crystal & symmetry & case & theory & remark & result \\
\hline
CoSO₄ & Pmn2₁ & - & r2SCAN+U & - & average partial charge on cobalt by Bader partitioning 1.52 e; average partial charge on sulfur by Bader partitioning 4.08 e; average partial charge on oxygen by Bader partitioning -1.40 e \\
VCrCoGa & F-43m & - & DFT-r2SCAN & - & magnetization 0.23 T; spin polarization of the density of states at the Fermi level -97 % \\
Sc₃VO₇ & C222₁ & - & GW (G0W0 from r2SCAN) & - & calculated direct band gap 3.21 eV; QP renormalization factor Z_VBM 0.73; CBM quasiparticle weight Z 0.71 \\
C₂₂H₃₄Cu₂I₂O₄S₄ & C2/m & H vacancy defect, site 8j at 0.19 0.2 0.02 & r2SCAN+rVV10 with HSE06 band edges & - & (0/-1) defect level above the top of the valence band 3.24 eV; (0/-1) defect level below the bottom of the conduction band 0.35 eV \\
VS2 & R3m & -3.6% uniaxial strain along [1-100], other dimensions held & HSE06+D3(BJ) & - & lowest ω_opt(Γ) (< 0 if imaginary) 245.3 cm^-1 \\
MnAl₂TeO₈ & Cmmm & - & r2SCAN+U & - & mean atomic spin moment of manganese including its induced spin density 3 μB \\
Be₂Ge₂As₃P(111) surface & C2 & - & r2SCAN+rVV10 & may be polar & E_surf 1.27 J/m2 \\
Y₂Ag₃Ga & Pmm2 & - & DFT-r2SCAN & - & energy width ΔE of the hyperbolic window 0.00 eV; mean imaginary part of the interband dielectric function from 800 to 2500 nm 38 \\
CsKZn₂P₂ & P3̄m1 & - & PET-OMat-S (machine-learned potential) & - & lowest ω_opt(Γ) (< 0 if imaginary) 44.16 cm^-1; average lattice thermal conductivity at 300 K 2.155 W/(m·K); basal-plane (⊥ c) lattice thermal conductivity at T = 300 K 2.943 W/(m·K); c-axis phonon thermal conductivity κ_ph at T = 300 K 0.580 W/(m·K); mean κ_lat of the monoisotopic crystal at T = 300 K 2.202 W/(m·K) \\
Cs₂RbKV₂O₇ & C2/m & - & DFT-HSE06 & - & calculated band gap E_g 5.14 eV \\
NbS₃ & P2₁/m & - & r2SCAN+rVV10 & - & formation energy per atom -0.93 eV per atom \\
PaHTeSe & R3m & - & r2SCAN shifted to the HSE06 gap+SOC & - & calculated onset–gap separation (E_onset − E_gap) 0.38 eV; direct absorption onset at α = 10 μm⁻¹ 1.97 eV; α_direct at λ = 589 nm 25 per μm; ideal solar conversion efficiency of a 0.5 micron thick PV cell without phonon-assisted absorption 20.3 % \\
Nb3Pb2N & I4/mmm & - & DFT-r2SCAN & - & ρ 9.46 g/cm^3; crystal binding energy relative to isolated atoms 5.28 eV per atom; Fermi-level density of states 0.494 per eV per atom \\
Ca₆Cu₂Si₇ & C2/m & - & DFT-r2SCAN & - & formation energy per atom -0.46 eV per atom \\
MgZnSe2 & Aem2 & - & DFT-HSE06 & - & ρ 4.167 g/cm^3; average nearest-neighbor distance 2.496 Å; unit-cell parameter a 8.252 Å; cell parameter along the b axis 8.233 Å; c-axis lattice parameter 11.62 Å \\
CaCoIrSi₂ & I4̄m2 & - & DFT-HSE06 & - & calculated band gap E_g 0.00 eV \\
ilmenite-type ZnTiO₃ & - & p-type conduction & HSE06+SOC & - & maximum power factor per unit relaxation time (PF/τ) at 300 K 44 ×10¹⁰ W/(m K² s); maximum power factor per unit relaxation time (PF/τ) at 600 K 69 ×10¹⁰ W/(m K² s); maximum power factor per unit relaxation time (PF/τ) at 900 K 75 ×10¹⁰ W/(m K² s) \\
Ti₄InGaN₂(101̄1) surface & P6̄m2 & outermost layer In, subsurface Ti and, on the other side, outermost layer N, subsurface Ga & DFT-r2SCAN & - & average surface energy of the two slab faces 1.84 J/m2; directionally averaged mean tensile surface stress f 1.3 N/m \\
La6Bi2Sb3Te & C2/m & - & r2SCAN+rVV10 & - & minimum lanthanum–antimony bond distance d_min 3.24 Å; minimum lanthanum–bismuth bond distance d_min 3.28 Å; minimum lanthanum–tellurium bond distance d_min 3.31 Å \\
In₆Ga₇ & R3̄m & - & DFT-r2SCAN & - & interband ε_2 at 3 eV 4.5; interband ε_2 at 5 eV 0.94 \\
In2AsPSe8 & P1 & - & rVV10 & - & ρ 4.704 g/cm^3; average nearest-neighbor distance 2.398 Å; unit-cell parameter a 6.561 Å; cell parameter along the b axis 6.578 Å; c-axis lattice parameter 8.200 Å; mean distance between the indium site and the 4 closest atoms 2.674 Å \\
Nb₄InTe₄Se₄ & F4̄3m & neutral Nb vacancy defect, 52-atom cell & DFT-HSE06 & doubtful: the cells may differ in a second way, such as a distortion that only some of them made, so their differences needn't come from the stated change & electronic DOS in a window of about ±0.4 eV centered on the Fermi energy 0.354 states/eV per atom \\
Ga₂SbP & I4̄2d & - & DFT-r2SCAN & - & stiffness coefficient c11 112 GPa; stiffness coefficient c12 46.2 GPa; stiffness coefficient c13 47.5 GPa; stiffness coefficient c33 109 GPa; stiffness coefficient c44 57.1 GPa; stiffness coefficient c66 55.6 GPa \\
Ni₂ZrSnO₆ & R3 & - & r2SCAN+U and HSE06 & - & stiffness coefficient c11 310 GPa; stiffness coefficient c12 148 GPa; stiffness coefficient c13 135 GPa; stiffness coefficient c33 268 GPa; stiffness coefficient c44 96.5 GPa; stiffness coefficient c14 -6.0 GPa \\
Mg4FeO5 & P-1 & - & r2SCAN+U & - & formation energy per atom -2.72 eV per atom \\
YIn2PuSe4 & P2/m & - & DFT-HSE06 & - & calculated direct band gap 1.54 eV \\
Zr4RuRh & P4/mmm & - & WC & - & electronic DOS in a window of about ±0.2 eV centered on the Fermi energy 0.786 states/eV per atom \\
ScZrRu & Ima2 & 99Ru Mössbauer spectrum & DFT-r2SCAN & - & δ(Ru) relative to metallic Ru 0.28 mm/s; Ru quadrupole coupling constant -1.27 mm/s; zz component of the Ru electric-field-gradient tensor in its principal axis system -16.4 ×10²¹ V/m²; electric field gradient asymmetry η at the ruthenium nucleus 0.04 \\
Dy2CdS4 & Fd-3m & (110) surface, ending in half a plane of Dy over S, from the bulk band edges & DFT-HSE06 & 4f levels left out & surface electron affinity 3.91 eV \\
Sc₃CSb & Cmcm & - & DFT-r2SCAN & - & unscreened Drude plasma energy 3.10 eV; lowest unscreened intraband plasma energy over electric-field directions 1.31 eV; lowest plasmon energy ħω_pl 16.28 eV; α_s (opaque sample) 56 %; T_lum (film thickness 10 nm) 35 %; energy width ΔE of the hyperbolic window 0.00 eV \\
Ga₇P₃As₄ & Imm2 & neutral As vacancy defect (site 1 of 4), 28-atom cell & r2SCAN+D4 & - & calculated ε(lowest unoccupied) − ε(highest occupied) 0.000 eV \\
CaY₂PtO₆ & P2₁/c & - & DFT-r2SCAN & - & bulk elastic modulus 151 GPa \\